Simulation summary

ordered Ge0.8Sn0.2S0.2Te0.4Se0.4 (C2/m); N12 (remark: doubtful: the gap is so narrow that the bands may be inverted); harmonic mean of the directional hole effective masses 0.089 mₑ
Ca3Se2S (Pm); r²SCAN; harmonic mean of the directional hole effective masses 0.563 mₑ
ordered Hf2.75Ti0.25N4 (Pm); r²SCAN; harmonic mean of the directional hole effective masses 0.653 mₑ
Ba2SiS4 (Ama2); TASK; harmonic mean of the directional hole effective masses 1.431 mₑ
ordered MgSn0.75Ge0.25As2 (P1), -1% [001] uniaxial strain; PBEsol; harmonic mean of the directional hole effective masses 0.183 mₑ; strain energy per atom 0.525 meV per atom; uniaxial tensile stress (negative in compression) -0.578 GPa
ZnBeSi2Sb3P (P1); HSE06; harmonic mean of the directional hole effective masses 0.205 mₑ; ΔE_mix vs. I-4 BeZnSi2P4 and I-4 BeZnSi2Sb4 33.93 meV per atom
ordered AlP0.4Sb0.6 (I-4m2); PBEsol; harmonic mean of the directional hole effective masses 0.225 mₑ; Voigt–Reuss–Hill shear modulus 33.87 GPa; Hill-averaged Young's modulus 86.43 GPa; elastic modulus C11 117.4 GPa; elastic modulus C12 28.22 GPa
hexagonal HgO, -1% [11-20] uniaxial strain; LDA (remark: doubtful); harmonic mean of the directional hole effective masses 1.772 mₑ
C10H8Br2F2N2Pd (P-1); rVV10 (remark: doubtful); harmonic mean of the directional hole effective masses 3.289 mₑ
Mo2ZrO8 (P-3m1), P = 4.5 GPa; r2SCAN+rVV10; harmonic mean of the directional hole effective masses 2.304 mₑ
GeZrSnO6 (Cm); r²SCAN; harmonic mean of the directional hole effective masses 3.785 mₑ; highest Γ-point phonon frequency of the simulation cell 791.8 cm-1
WLa2O6 (Pmn2_1), -2.25% (001) biaxial strain; r2SCAN+rVV10 (remark: doubtful); harmonic mean of the directional hole effective masses 2.347 mₑ
SrMg2P2O8 (R-3), on the lattice of SrMg2As2O8; mBEEF (remark: doubtful); harmonic mean of the directional hole effective masses 3.155 mₑ
K3Lu3SeS5 (P31m); r2SCAN+D3(BJ); harmonic mean of the directional hole effective masses 0.512 mₑ; ΔE_mix vs. P-3m1 KLuSe2 and P-3m1 KLuS2 3.103 meV per atom
ordered Zn0.8Hg0.2Se0.2Te0.8 (I-4); r²SCAN; harmonic mean of the directional hole effective masses 0.218 mₑ
Zn4CdMgSe6 (P3m1), -1.5% [1-100] uniaxial strain; GLLB-SC; harmonic mean of the directional hole effective masses 0.454 mₑ
ordered CdGe0.5Si0.5N2 (I-4); r2SCAN+D3(BJ)-ATM; harmonic mean of the directional hole effective masses 1.088 mₑ
Tl2HSCl (P4mm); PBEsol; harmonic mean of the directional hole effective masses 0.283 mₑ
Sr5N2S2 (C2/m); PBEsol; harmonic mean of the directional hole effective masses 2.091 mₑ; Voigt–Reuss–Hill shear modulus 26.02 GPa; Hill-averaged Young's modulus 67.02 GPa; νH 0.288; polycrystalline P-wave velocity 4.667 km/s; speed of sound (shear waves, polycrystal) 2.546 km/s
TiInCu2NaSe4 (P-42m), lattice parameters set to Cu2AgInTiSe4 values; HSE06 (remark: doubtful); harmonic mean of the directional hole effective masses 1.393 mₑ
TiSHCl (R3m); mBJ; harmonic mean of the directional hole effective masses 1.067 mₑ; median optical transition energy E_med 4.578 eV
ordered CsGeBr0.5Cl2.5 (Cm); r2SCAN+rVV10; harmonic mean of the directional hole effective masses 0.813 mₑ
C4H12Br4FeAs (F-43m), +3% shear strain between [001] and [110]; r2SCAN+rVV10; harmonic mean of the directional hole effective masses 1.284 mₑ; largest single-site spin moment (m_max) 3.860 μ_B
SnCeO4 (P4/mmm), superlattice with a 1 + 1 repeat; r²SCAN (remark: doubtful); harmonic mean of the directional hole effective masses 1.395 mₑ